{"compound": "NaMgCl3", "space_group": "R-3", "system": "at 300 K", "method": "r²SCAN", "heat-carrier mean free path (median) [nm]": 12, "median group velocity of heat-carrying phonons [km s⁻¹]": 2.3, "median lifetime of heat-carrying phonons [ps]": 4.2}
{"compound": "Mg₂Na₂P₃O₉N", "space_group": "No. 198", "system": "for T = 600 K", "method": "r²SCAN", "heat-carrier mean free path (median) [nm]": 11, "median group velocity of heat-carrying phonons [km s⁻¹]": 3.6, "median lifetime of heat-carrying phonons [ps]": 2.7}
{"compound": "Na2S2O7", "space_group": "P-1", "system": "at 300 K", "method": "r²SCAN", "heat-carrier mean free path (median) [nm]": 3.6, "median group velocity of heat-carrying phonons [km s⁻¹]": 2.3, "median lifetime of heat-carrying phonons [ps]": 1.7}
{"compound": "NbZnO₃F", "space_group": "No. 12", "system": "for T = 600 K", "method": "r²SCAN", "heat-carrier mean free path (median) [nm]": 7.3, "median group velocity of heat-carrying phonons [km s⁻¹]": 2.9, "median lifetime of heat-carrying phonons [ps]": 2.3}
{"compound": "Cu₂SiSe₃", "space_group": "No. 36", "system": "for T = 600 K", "method": "r²SCAN", "heat-carrier mean free path (median) [nm]": 73, "median group velocity of heat-carrying phonons [km s⁻¹]": 2.2, "median lifetime of heat-carrying phonons [ps]": 25}
{"compound": "CsGa₃Se₂O₆F₆", "space_group": "No. 186", "system": "for T = 300 K", "method": "r²SCAN", "heat-carrier mean free path (median) [nm]": 30, "median group velocity of heat-carrying phonons [km s⁻¹]": 1.9, "median lifetime of heat-carrying phonons [ps]": 15}
{"compound": "Ba₂CO₃F₂", "space_group": "No. 60", "system": "for T = 300 K", "method": "r²SCAN", "heat-carrier mean free path (median) [nm]": 10, "median group velocity of heat-carrying phonons [km s⁻¹]": 2.0}
{"compound": "SrGa2O4", "space_group": "P21/c", "system": "at 600 K", "method": "r²SCAN", "heat-carrier mean free path (median) [nm]": 7.3, "median group velocity of heat-carrying phonons [km s⁻¹]": 2.4, "median lifetime of heat-carrying phonons [ps]": 3.0}
{"compound": "V₂SrO₅", "space_group": "No. 59", "system": "for T = 600 K", "method": "r2SCAN+U", "heat-carrier mean free path (median) [nm]": 10, "median group velocity of heat-carrying phonons [km s⁻¹]": 2.9, "median lifetime of heat-carrying phonons [ps]": 3.6}
{"compound": "Ta₅Ge₃", "space_group": "No. 140", "system": "for T = 600 K", "method": "r²SCAN", "heat-carrier mean free path (median) [nm]": 17, "median group velocity of heat-carrying phonons [km s⁻¹]": 2.6, "median lifetime of heat-carrying phonons [ps]": 7.0}
{"compound": "ThOS", "space_group": "P4/nmm", "system": "at 300 K", "method": "r²SCAN", "heat-carrier mean free path (median) [nm]": 42, "median group velocity of heat-carrying phonons [km s⁻¹]": 2.6, "median lifetime of heat-carrying phonons [ps]": 17}
{"compound": "LiNdP4N8", "space_group": "Pnma", "system": "at 600 K", "method": "r²SCAN", "heat-carrier mean free path (median) [nm]": 38, "median group velocity of heat-carrying phonons [km s⁻¹]": 3.6, "median lifetime of heat-carrying phonons [ps]": 9.1}
{"compound": "MgY₂Te₄", "space_group": "No. 12", "system": "for T = 600 K", "method": "r2SCAN+rVV10", "heat-carrier mean free path (median) [nm]": 12, "median group velocity of heat-carrying phonons [km s⁻¹]": 1.8, "median lifetime of heat-carrying phonons [ps]": 6.9}
{"compound": "Ba5Sb4", "space_group": "Cmce", "system": "at 300 K", "method": "r2SCAN+rVV10", "heat-carrier mean free path (median) [nm]": 16, "median group velocity of heat-carrying phonons [km s⁻¹]": 1.6, "median lifetime of heat-carrying phonons [ps]": 9.5}
{"compound": "MgBiO₂F", "space_group": "No. 99", "system": "for T = 300 K", "method": "r2SCAN+rVV10", "heat-carrier mean free path (median) [nm]": 70, "median group velocity of heat-carrying phonons [km s⁻¹]": 2.4, "median lifetime of heat-carrying phonons [ps]": 26}
{"compound": "GaRhS3", "space_group": "Pnma", "system": "at 600 K", "method": "r²SCAN", "heat-carrier mean free path (median) [nm]": 44, "median group velocity of heat-carrying phonons [km s⁻¹]": 2.4, "median lifetime of heat-carrying phonons [ps]": 17}
{"compound": "In₄GeS₄", "space_group": "No. 205", "system": "for T = 300 K", "method": "r²SCAN", "heat-carrier mean free path (median) [nm]": 260, "median group velocity of heat-carrying phonons [km s⁻¹]": 2.0, "median lifetime of heat-carrying phonons [ps]": 96}
{"compound": "dolomite-type BaSnB₂O₆", "system": "for T = 300 K", "method": "r²SCAN", "heat-carrier mean free path (median) [nm]": 27, "median group velocity of heat-carrying phonons [km s⁻¹]": 2.6, "median lifetime of heat-carrying phonons [ps]": 10}
{"compound": "Ni2HfSnO6", "space_group": "R3", "system": "at 600 K", "method": "r2SCAN+U", "heat-carrier mean free path (median) [nm]": 55, "median group velocity of heat-carrying phonons [km s⁻¹]": 3.2, "median lifetime of heat-carrying phonons [ps]": 12}
{"compound": "SnCs₂Ge₃O₉", "space_group": "No. 176", "system": "for T = 600 K", "method": "r²SCAN", "heat-carrier mean free path (median) [nm]": 9.9, "median group velocity of heat-carrying phonons [km s⁻¹]": 2.4, "median lifetime of heat-carrying phonons [ps]": 4.4}
{"compound": "α-Sb₂Te₃", "system": "for T = 300 K", "method": "r2SCAN+rVV10", "heat-carrier mean free path (median) [nm]": 14, "median group velocity of heat-carrying phonons [km s⁻¹]": 1.5, "median lifetime of heat-carrying phonons [ps]": 9.8}
{"compound": "MnTb₇I₁₂", "space_group": "No. 148", "system": "for T = 300 K", "method": "r2SCAN+rVV10", "heat-carrier mean free path (median) [nm]": 24, "median group velocity of heat-carrying phonons [km s⁻¹]": 1.4, "median lifetime of heat-carrying phonons [ps]": 17}
{"compound": "TaCuBa₂O₆", "space_group": "No. 225", "system": "for T = 600 K", "method": "r²SCAN", "heat-carrier mean free path (median) [nm]": 15, "median group velocity of heat-carrying phonons [km s⁻¹]": 2.9, "median lifetime of heat-carrying phonons [ps]": 4.7}
{"compound": "ScAuS₂", "space_group": "No. 166", "system": "for T = 600 K", "method": "r²SCAN", "heat-carrier mean free path (median) [nm]": 12, "median group velocity of heat-carrying phonons [km s⁻¹]": 2.3, "median lifetime of heat-carrying phonons [ps]": 6.7}